| Compound | Space group | Case | Method | Remark | Result |
|---|---|---|---|---|---|
| Sm(OH)₂Cl | Pnma, #62 | - | DFT-r2SCAN | - | effective mass of electrons 1.10 m_0 |
| Pd₇Pt₂ | P3̄1m, #162 | - | DFT-r2SCAN | metallic, and in good metals electrons carry most of the heat | K/μ 3.33; longitudinal sound velocity 4.49 km/s; transverse elastic wave velocity vt 2.08 km/s; average sound speed v_avg 2.35 km/s; Debye temperature 283 K; lower limit of lattice thermal conductivity 0.79 W m⁻¹ K⁻¹ |
| tantalum phosphide | I4₁md, #109 | -3.6% uniaxial strain along [001] | DFT-r2SCAN | - | volume 15.5 Å³/atom |
| LiNb0.5Ta0.5O3 | R3c | random alloy | DFT-r2SCAN | - | formation enthalpy -2.87 eV per atom |
| MnV₂TeO₇ | P1̄, #2 | - | r2SCAN+U | - | stiffness coefficient c24 -0.9 GPa; stiffness coefficient c25 -7.1 GPa; stiffness coefficient c26 12.4 GPa; stiffness coefficient c34 -0.6 GPa; stiffness coefficient c35 -1.1 GPa; stiffness coefficient c36 4.7 GPa |
| ordered Hf₀.₅Zr₂.₅Zn₂ | P4/mmm, #123 | - | DFT-r2SCAN | - | average QTAIM charge of Hf 0.02 e; average QTAIM charge of Zr 0.88 e; average QTAIM charge of Zn -1.11 e |
| Na₄Au₂BiSb | Amm2, #38 | - | r2SCAN+rVV10 | - | effective mass of electrons 0.24 m_0 |
| ScAgSeTe | R3̄m, #166 | at 1 GPa | DFT-r2SCAN | without LO-TO splitting | top zone-centre optical mode 225 cm⁻¹ |
| NiAs-type rhodium monotelluride | - | - | DFT-r2SCAN | metallic, and in good metals electrons carry most of the heat | Wiedemann–Franz estimate of κe at T = 300 K 30 W m⁻¹ K⁻¹; K/μ 3.54; longitudinal sound velocity 4.40 km/s; transverse elastic wave velocity vt 1.99 km/s; average sound speed v_avg 2.25 km/s; Debye temperature 247 K; lower limit of lattice thermal conductivity 0.63 W m⁻¹ K⁻¹ |
| ZnAl₁₀O₁₆ | R3m, #160 | - | DFT-HSE06 | - | bandgap calculated with spin–orbit coupling (SOC) 6.41 eV |
| CuZnPtO₄ | Imma, #74 | at 600 K | DFT-r2SCAN | - | intragrain lattice thermal conductivity along a for a grain size of 100 nm 6.3 W m⁻¹ K⁻¹; b-axis κph within one 100 nm crystallite 11 W m⁻¹ K⁻¹; lattice contribution to the thermal conductivity along c within one grain of size 100 nm 4.9 W m⁻¹ K⁻¹ |
| In₂AlP₃ | I4̄m2, #119 | - | r2SCAN with spin–orbit coupling | - | intrinsic carrier density at 900 K 8.4e+14 cm^-3 |